First-principles data

Cu₂In₂Te₃S [C2] by r²SCAN+rVV10 => occupation n_3d per Cu atom 9.8, DOS-weighted average of E − E_VBM over occupied Cu 3d states -2.17 eV, occupation n_5s per In atom 1.1, DOS-weighted average of E − E_VBM over occupied In 5s states -6.51 eV, occupation n_5p per In atom 1.7, occupation n_5s per Te atom 1.7
PdSeO₄ [C2/c], O self-interstitial by r²SCAN with HSE06 band edges => number of unpaired spins in charge state -1 1, number of unpaired spins in charge state -2 0.00